DFT results

- Rb2GeB4O9 in P21: HSE06 calculated band gap 6.03 eV
- Ca5Sb2Te2 in Cmce, no. 64, 300 K: r2SCAN+rVV10 lattice thermal conductivity 1.1 W/(m K), isotopically pure lattice thermal conductivity 1.1 W/(m K), lattice thermal conductivity in 100 nm grains 0.86 W/(m K), lattice thermal diffusivity 0.84 mm²/s, isochoric heat capacity 1.29 MJ/(m³ K), heat capacity weighted anharmonic linewidth percent of frequency 2.9
- AlIn3Cu4Se8 in P1, no. 1, hole-type charge carriers: HSE06 with spin–orbit coupling Seebeck coefficient at 900 K (doping 1e+18 per cm³) 664 μV/K, Seebeck coefficient at 900 K (doping 1e+19 per cm³) 492 μV/K, Seebeck coefficient at 900 K (doping 1e+20 per cm³) 299 μV/K, Seebeck coefficient at 900 K (doping 1e+21 per cm³) 133 μV/K
- V2ZnS4 in Ima2, no. 46: r²SCAN electron density of states mass 7.5 m_e, effective density of conduction states at 300 K 5.2e+20 per cm³, distance to the next conduction band of its spin 0.00 eV, distance to the conduction bottom of the other spin 0.01 eV, hole mass 5.8 m_e, hole density of states mass 7.5 m_e
- HfSi2O6 in C2/c, no. 15, 600 K: r²SCAN median free path (heat carriers) 17 nm, median speed (heat carriers) 3.0 km/s, median lifetime (heat carriers) 5.9 ps
- SrCaSeS in R3m: r²SCAN (remark: signs depend on the cell's orientation) second-harmonic coefficient (d33) 0.13 pm/V, second-harmonic coefficient (d22) -0.11 pm/V, second-harmonic coefficient (d31) 0.08 pm/V
- Hf5S3Se5Te2 in P3m1, +3% biaxial strain in the (0001) plane: rVV10 lowest optical phonon at the zone centre (negative if imaginary) 11.93 cm⁻¹
- BaCrS3 in Pnma: r²SCAN states at the Fermi level per eV per atom of its element (Ba 5d) 0.037, states at the Fermi level per eV per atom of its element (Cr 3d) 0.41, states at the Fermi level per eV per atom of its element (S 3p) 0.33